Simulation summary

CdMnO3 in Pnma, No. 62 / r2SCAN / total spin moment per formula unit: 0.00 μB
Ca2Fe2O5 in P-3m1 / r2SCAN+U / magnetic moment: 0.00 μB per formula unit
ScNbMn2 in P4/mmm, No. 123 / PBEsol (remark: another spin order may be lower) / net magnetic moment: 1.36 μB/formula unit
Zr2Fe8SiGe3 in Amm2, No. 38 / r2SCAN (remark: another spin order may be lower) / net magnetic moment per f.u.: 19.39 μ_B